Simulation summary

crystal & space group & method & remark & result \\
\hline
MgSrBaP2 & Cmc2_1 & r2SCAN and r2SCAN+rVV10 & signs depend on the cell's orientation & electronic contribution to the Pockels coefficient r33 -0.14 pm/V; electronic contribution to the Pockels coefficient r23 0.59 pm/V; electronic contribution to the Pockels coefficient r42 0.55 pm/V; electronic contribution to the Pockels coefficient r13 0.88 pm/V; electronic contribution to the Pockels coefficient r51 0.88 pm/V \\
MgSrBaAs2 & Cmc2_1 & r2SCAN and r2SCAN+rVV10 & signs depend on the cell's orientation & electronic contribution to the Pockels coefficient r33 1.45 pm/V; electronic contribution to the Pockels coefficient r42 -0.36 pm/V; electronic contribution to the Pockels coefficient r23 -0.36 pm/V; electronic contribution to the Pockels coefficient r13 -0.11 pm/V; electronic contribution to the Pockels coefficient r51 -0.11 pm/V \\
ordered CdTe0.25Se0.25S0.5 & I-42m & r2SCAN and r2SCAN+rVV10 & signs depend on the cell's orientation & electronic contribution to the Pockels coefficient r41 -2.60 pm/V; electronic contribution to the Pockels coefficient r63 -2.59 pm/V \\
Mo2ZrO8 & Pmn2_1 & r²SCAN & signs depend on the cell's orientation & electronic contribution to the Pockels coefficient r23 0.04 pm/V; electronic contribution to the Pockels coefficient r33 0.88 pm/V; electronic contribution to the Pockels coefficient r42 0.04 pm/V; electronic contribution to the Pockels coefficient r13 0.15 pm/V; electronic contribution to the Pockels coefficient r51 0.15 pm/V \\
Al2CaSiO6 & Cc & r²SCAN & signs depend on the cell's orientation & electronic contribution to the Pockels coefficient r11 -0.30 pm/V; electronic contribution to the Pockels coefficient r13 -0.19 pm/V; electronic contribution to the Pockels coefficient r51 -0.18 pm/V; electronic contribution to the Pockels coefficient r62 0.07 pm/V; electronic contribution to the Pockels coefficient r23 0.07 pm/V; electronic contribution to the Pockels coefficient r31 0.04 pm/V \\
ZnAlBS4 & I-4 & r²SCAN & signs depend on the cell's orientation & electronic contribution to the Pockels coefficient r41 1.18 pm/V; electronic contribution to the Pockels coefficient r63 1.19 pm/V; electronic contribution to the Pockels coefficient r51 0.07 pm/V; electronic contribution to the Pockels coefficient r13 0.07 pm/V \\
hexagonal ZnTe & P6_3mc & r2SCAN and r2SCAN+rVV10 & signs depend on the cell's orientation & electronic contribution to the Pockels coefficient r33 -3.99 pm/V; electronic contribution to the Pockels coefficient r13 1.46 pm/V; electronic contribution to the Pockels coefficient r51 1.43 pm/V \\